Formula & Symmetry & Functional & Result \\
\hline
Tl6Si5 & R-3c & PET-MAD-S 1.6 (machine-learned potential) & conventional cell volume (hexagonal axes) 1712 Å³; number of formula units Z 6 \\
BaPd$_2$Ag$_4$ & I4/mmm & PET-OMAD-S (machine-learned potential) & conventional cell volume 269.6 Å³; number of atoms in the cell 14 \\
CuCo$_5$ & Cmmm & MACE-MPA-0 (machine-learned potential) & conventional cell volume (Z = 2) 133.2 Å³ \\
YCuSi & P4/nmm & r2SCAN+rVV10 & conventional cell volume 109.0 Å³; number of formula units Z 2 \\
Au$_3$VO$_4$ & I-42m & r2SCAN & conventional cell volume 247.1 Å³; number of atoms in the cell 16 \\
Na2IrF6 & P-31m & LDA & conventional cell volume (Z = 1) 109.9 Å³; volume per atom 12.21 Å³ \\
K$_2$FBr & R-3m & SevenNet-l3i5 (machine-learned potential) & conventional cell volume (hexagonal axes) 333.6 Å³; number of formula units Z 3 \\
Si$_4$SnGe$_3$ & P-43m & r2SCAN & conventional cell volume (8 atoms) 182.0 Å³ \\
TaNbP$_2$ & Imm2 & r2SCAN & conventional cell volume 126.8 Å³; number of atoms in the cell 8 \\
LuInTe$_2$ & R3m & r2SCAN & conventional cell volume (hexagonal axes, 12 atoms) 399.6 Å³ \\
thallium gallium disulfide (TlGaS$_2$) & P3m1 & PET-MAD-S 1.6+D3(BJ) (machine-learned potential) & conventional cell volume (8 atoms) 193.8 Å³ \\
FeCoAl$_4$ & P4/mmm & r2SCAN & conventional cell volume 76.02 Å³; number of formula units Z 1 \\
SnReMoS$_6$ & P3m1 & rev-vdW-DF2 & conventional cell volume 173.6 Å³; number of formula units Z 1; volume per atom 19.29 Å³ \\
Sc$_3$InGa$_2$N$_6$ & C2/m & PET-OMAD-S (machine-learned potential) & conventional cell volume 260.0 Å³; number of atoms in the cell 24 \\
Y2Ag3SnSe6 & C2/m & r2SCAN & conventional cell volume 573.8 Å³; number of atoms in the cell 24; volume per atom 23.91 Å³ \\
KHf10Ta20Te10 & I4/m & r2SCAN & conventional cell volume 2007 Å³; number of atoms in the cell 82 \\
Sc2SnSe4 & C2/m & HSE06 & conventional cell volume 372.5 Å³; number of atoms in the cell 14 \\
Mn6ZnGaN2 & P4/mmm & r2SCAN & conventional cell volume 125.1 Å³; number of formula units Z 1 \\
Ru$_4$NiPdAl$_4$ & Amm2 & r2SCAN & conventional cell volume 265.3 Å³; number of atoms in the cell 20; volume per atom 13.27 Å³ \\
BaAsP$_2$ & P-1 & r2SCAN & conventional cell volume 208.4 Å³; number of formula units Z 2; volume per atom 26.05 Å³ \\
Zr$_4$MnCu & P4/mmm & r2SCAN & conventional cell volume (Z = 1) 119.6 Å³; volume per atom 19.93 Å³ \\
Fr$_2$ZnCdAs$_2$ & P-6m2 & SG4 & conventional cell volume 197.4 Å³; number of formula units Z 1 \\
Ac$_3$Pt$_5$ & P-62m & r2SCAN & conventional cell volume 193.7 Å³; number of formula units Z 1; volume per atom 24.21 Å³ \\
Ba$_2$CoSbO$_6$ & P6$_3$mc & r2SCAN+U & conventional cell volume (Z = 2) 274.2 Å³ \\